Computed values

* BiMnVO<sub>5</sub> (P-1): Boltzmann equation in r²SCAN+U coherence fraction κ<sub>C</sub>/κ<sub>L</sub> at 300 K (r2SCAN+U, BTE) 9.77 %, average frequency-normalised phonon broadening at 300 K from r2SCAN+U Boltzmann transport calculations 2.99 %
* NpSn2F8 (C2/m): r²SCAN+rVV10 depth of the opposite-spin VBM below the overall VBM 0.78 eV, E<sub>CBM</sub>(opposite spin) − E<sub>CBM</sub> 0.91 eV
* Co<sub>4</sub>Ni (I4/m): r²SCAN reflectance (λ = 450 nm) 58 %, reflectance (λ = 550 nm) 61 %, reflectance (λ = 633 nm) 65 %, reflectance (λ = 650 nm) 66 %
* 6H-BaRuO<sub>3</sub> (P6<sub>3</sub>/mmc), Sb<sub>Ru</sub> center (site 2 of 2), 1 in every 6 substituted: HSE N(E) within ~0.4 eV of E<sub>F</sub> 0.364 states/eV per atom
* LaPdCd (P-62m): r²SCAN cell volume per atom 24 Å³/atom
* NaNiGa<sub>2</sub>Al<sub>4</sub> (P4/mmm): GGA-PBEsol computed electronic band gap 0.0 eV
* Ba<sub>2</sub>BiCoO<sub>6</sub> (I4/mmm): r²SCAN cell volume per atom 14 Å³/atom
* Na<sub>3</sub>Ce<sub>2</sub>AcS<sub>6</sub> (C2/m): r²SCAN+rVV10 ΔE<sub>hull</sub> 6 meV atom⁻¹, E<sub>coh</sub> 4.95 eV atom⁻¹, D<sub>calc</sub> 4.20 g/cc, ΔH<sub>f</sub> (incl. SOC) -2.080 eV atom⁻¹
* ordered GeSe<sub>0.5</sub>S<sub>0.5</sub> (Pmc2<sub>1</sub>), Ga<sub>Ge</sub> center, 2b site (0.5, 0.36, 0.25): r²SCAN+rVV10 with HSE06 band edges (+1/0) donor level above the valence band 0.40 eV, (+1/0) donor level below the conduction band 1.15 eV, (0/−1) acceptor level above the valence band 0.53 eV, (0/−1) acceptor level below the conduction band 1.02 eV
* NaGaO2 (Pna21), C on O's site, site 4a at 0.04 0.59 0.36, in the growth that favours it most: r²SCAN with HSE06 band edges (remark: further charges may be stable) defect formation energy with E<sub>F</sub> halfway between the VBM and CBM 3.86 eV
* Ag<sub>2</sub>GeF<sub>8</sub> (C2/m): r²SCAN+rVV10 E(VB) − E(VB−1) in the spin channel of the valence-band maximum 0.03 eV
* ZnPdRh<sub>2</sub>O<sub>6</sub> (Cmmm): r²SCAN ε′(633 nm) 7.7, imaginary part of the dielectric constant at a wavelength of 633 nm 2.9
* As2Se5 (Fdd2), (100) surface: r²SCAN surface ionization energy 5.6 eV
* CdZn2SSe2 (I-4m2): PET-OMAD-S (machine-learned potential) (remark: without LO-TO splitting) highest-frequency Γ mode without LO–TO splitting 283 cm⁻¹
* YAg<sub>3</sub>Al (P2<sub>1</sub>/m): r²SCAN ε<sub>2</sub> at 0.5 eV excluding the intraband (Drude) term 75, ε<sub>2</sub> at 0.75 eV excluding the intraband (Drude) term 72, ε<sub>2</sub> at 1 eV excluding the intraband (Drude) term 46, ε<sub>2</sub> at 1.25 eV excluding the intraband (Drude) term 33, ε<sub>2</sub> at 1.5 eV excluding the intraband (Drude) term 25, ε<sub>2</sub> at 2 eV excluding the intraband (Drude) term 14
* CuScSnSe<sub>3</sub> (P2<sub>1</sub>/m): r²SCAN electric field gradient V<sub>zz</sub> at Cu 1.53 ×10²¹ V/m², asymmetry parameter of the electric field gradient at Cu 0.29, Cu NQCC (absolute value) 8.16 MHz, highest-frequency Cu NQR line 4.14 MHz, electric field gradient V<sub>zz</sub> at Sc -1.14 ×10²¹ V/m², asymmetry parameter of the electric field gradient at Sc 0.35
* ScPt<sub>2</sub>Cu (P4/mmm): GGA-PBEsol N(E) within ~0.2 eV of E<sub>F</sub> 0.173 states/eV per atom, average electron speed at the Fermi level 5.149 10⁵ m/s
* NaCaCoH<sub>6</sub> (F-43m), (110) surface, film thickness 4.9 Å: HSEsol surface ionization energy 6.3 eV
* anti-Ruddlesden-Popper Ba4Sb2O (I4/mmm), (101) surface, ending in half a plane of BaO over Ba: r²SCAN+rVV10 E<sub>surf</sub> 0.6 J/m²
* Pt<sub>2</sub>Ni<sub>2</sub>Cu<sub>2</sub>Al<sub>9</sub> (P-3m1), neutral Va<sub>Ni</sub> center, 45-atom cell, μ<sub>i</sub> = μ<sub>i</sub>(pure element): PET-OMat-S (machine-learned potential) defect formation enthalpy ΔH<sub>f</sub> 2.2 eV
* Sr<sub>3</sub>SnSe<sub>4</sub> (Pmm2), electrons: HSE06 with spin–orbit coupling peak thermoelectric power factor per relaxation time at 300 K 4.5 ×10¹⁰ W/(m K² s), peak thermoelectric power factor per relaxation time at 600 K 8.9 ×10¹⁰ W/(m K² s), peak thermoelectric power factor per relaxation time at 900 K 17 ×10¹⁰ W/(m K² s)
* PrB<sub>2</sub>O<sub>4</sub>Cl (P-1): r²SCAN one-dimensional r.m.s. amplitude of vibration of praseodymium atoms at 0 K 0.034 Å, one-dimensional r.m.s. amplitude of vibration of boron atoms at 0 K 0.053 Å, one-dimensional r.m.s. amplitude of vibration of oxygen atoms at 0 K 0.058 Å, one-dimensional r.m.s. amplitude of vibration of chlorine atoms at 0 K 0.059 Å
* NaAg<sub>2</sub>Bi<sub>3</sub>S<sub>6</sub> (C2/m): r²SCAN shifted to the HSE06 gap computed absorption edge offset above E<sub>g</sub> 0.70 eV, direct optical absorption onset E<sub>onset</sub> at 10 μm⁻¹ 2.41 eV, linear absorption coefficient (direct transitions, 589 nm) 1.9 per μm, η<sub>max</sub> of an ideal 0.5 μm thick solar cell (direct transitions only) 12.7 %
* FePb<sub>4</sub>S<sub>2</sub>Te<sub>3</sub> (I4mm): r²SCAN total magnetic moment per atom 0.4 μB/atom
* PdPt<sub>2</sub>Au (R-3m): r²SCAN electronic density of states N(E<sub>F</sub>) with SO coupling 1.22 per eV per atom
* ordered HfSe<sub>0.5</sub>Te<sub>1.5</sub> (Pm), sheet, N = 2 layers: HSE06+D3(BJ) (remark: doubtful) surface ionization energy 5.0 eV
* Y3ScRu8 (R3m): r²SCAN DOS(E<sub>F</sub>) 0.86 per eV per atom
* Cs<sub>3</sub>Ce<sub>2</sub>SnS<sub>6</sub> (C2/m): r²SCAN+rVV10 DOS(E<sub>F</sub>) 0.90 per eV per atom
* Pt7RhO15F (Pm): B3LYP total magnetic moment per atom 0.0 μB/atom
* Ca<sub>2</sub>AgSn (Fm-3m): TPSS heat of formation -0.5 eV atom⁻¹
* ordered Ga<sub>0.75</sub>Al<sub>0.25</sub>N (P-43m), electrons: HSE06 with spin–orbit coupling Seebeck coefficient (1e+18 cm⁻³ doping, 300 K) -309 μV K⁻¹, Seebeck coefficient (1e+19 cm⁻³ doping, 300 K) -132 μV K⁻¹, Seebeck coefficient (1e+20 cm⁻³ doping, 300 K) -35 μV K⁻¹
* KP<sub>4</sub>N<sub>7</sub> (Pmn2<sub>1</sub>): r²SCAN ΔE<sub>hull</sub> 0.0 meV atom⁻¹, E<sub>coh</sub> 4.64 eV atom⁻¹, D<sub>calc</sub> 3.08 g/cc